{"formula": "Ir4BeB3", "sg": "I4/mcm", "xc": "DFT-PBEsol", "total spin moment per formula unit [μB]": 0.00}
{"formula": "ThMg2Bi2", "sg": "#164", "xc": "DFT (r2SCAN)", "magnetic moment per formula unit [μB]": 0.00}
{"formula": "KMnF4", "sg": "R-3", "xc": "DFT (r2SCAN)", "total spin moment per formula unit [μB]": 4.00}
{"formula": "WC-type VC", "xc": "DFT (LDA)", "net magnetic moment [μB per formula unit]": 0.00}
{"formula": "Ti2Fe2Rh2SiAl", "sg": "P-4m2", "xc": "DFT (r2SCAN)", "remark": "another spin order may be lower", "total spin moment [μB/formula unit]": 1.00}
{"formula": "HgAsF6", "sg": "#148", "xc": "r²SCAN+rVV10", "magnetic moment [μB/formula unit]": 0.00}
{"formula": "VZr", "sg": "#221", "xc": "PBE+rVV10L", "magnetic moment [μB/formula unit]": 0.00}
{"formula": "CaZnNiF6", "sg": "#102", "xc": "r²SCAN+U", "total magnetic moment per formula unit [μB]": 0.00}
{"formula": "CsScO(CO3)", "sg": "#189", "xc": "r²SCAN+rVV10", "magnetic moment [μB per formula unit]": 0.00}
{"formula": "Mg2FeGaAl2O8", "sg": "C2221", "xc": "r²SCAN+U", "total spin moment [μB/formula unit]": 0.00}
{"formula": "BaCe2Se3", "sg": "P-3m1", "xc": "optB86b-vdW", "remark": "other calculations of this phase find no net moment", "net moment [μB/formula unit]": 2.14}
{"formula": "ZrSiTe", "sg": "#129", "xc": "r²SCAN+D4", "net magnetic moment [μB per formula unit]": 0.00}
{"formula": "CsNiF4", "sg": "P4/n", "xc": "r²SCAN+U", "remark": "the magnetic order is undecided", "total spin moment [μB per formula unit]": 1.00}
{"formula": "NaCu2AcF8", "sg": "#97", "xc": "DFT (r2SCAN)", "total magnetic moment [μB per formula unit]": 0.00}
{"formula": "PrLi2In", "sg": "Fm-3m", "xc": "DFT-PBEsol", "remark": "another spin order may be lower", "net magnetic moment [μB/formula unit]": 2.19}
{"formula": "Hf2Zr3N4", "sg": "#164", "xc": "DFT (r2SCAN)", "magnetic moment per formula unit [μB]": 0.00}
{"formula": "Re2C", "sg": "#194", "xc": "r²SCAN+rVV10", "magnetic moment [μB/formula unit]": 0.00}
{"formula": "La3Pt4Ga7", "sg": "C2/m", "xc": "r²SCAN+rVV10", "magnetic moment [μB per formula unit]": 0.00}
{"formula": "YMnPb", "sg": "#194", "xc": "PBEsol+SOC", "remark": "another spin order may be lower", "total spin moment [μB per formula unit]": 3.38}
{"formula": "Rb2LaPd5As2", "sg": "#63", "xc": "DFT (r2SCAN)", "total spin moment [μB/formula unit]": 0.00}
{"formula": "VSe", "sg": "#194", "xc": "r²SCAN+SOC", "remark": "not the ground state", "magnetic moment per formula unit [μB]": 2.99}
{"formula": "AuNi2IO6", "sg": "#146", "xc": "DFT-PBEsol", "remark": "doubtful: the cells may be in different spin or electronic states, so their differences needn't come from the stated change; another spin order may be lower", "magnetic moment [μB/formula unit]": 1.91}
{"formula": "Mn2STe", "sg": "#187", "xc": "hybrid DFT (HSE06)", "net moment per formula unit [μB]": 0.00}
{"formula": "LaCoPtAl5", "sg": "#44", "xc": "DFT (r2SCAN)", "magnetic moment [μB/formula unit]": 0.00}
{"formula": "La2RuPdGe2", "sg": "P-4m2", "xc": "DFT (r2SCAN)", "magnetic moment [μB per formula unit]": 0.4}
{"formula": "ThZr5GeN2Te", "sg": "#59", "xc": "DFT (r2SCAN)", "total spin moment per formula unit [μB]": 0.00}
{"formula": "Ni4Pd5", "sg": "#71", "xc": "r²SCAN+rVV10", "magnetic moment [μB per formula unit]": 5.25}
{"formula": "BaNi4In2Si4", "sg": "#121", "xc": "DFT-PBE", "magnetic moment [μB/formula unit]": 0.00}
{"formula": "Mo4C", "sg": "#164", "xc": "DFT (r2SCAN)", "total magnetic moment [μB/formula unit]": 0.00}
{"formula": "NbMoS4", "sg": "#187", "xc": "rev-vdW-DF2", "net magnetisation per formula unit [μB]": 0.00}
{"formula": "BeSeO4", "sg": "#82", "xc": "DFT (r2SCAN)", "total magnetic moment [μB per formula unit]": 0.00}
{"formula": "NaIn2CrF6", "sg": "Fm-3m", "xc": "PBE+U", "total magnetic moment [μB per formula unit]": 3.0}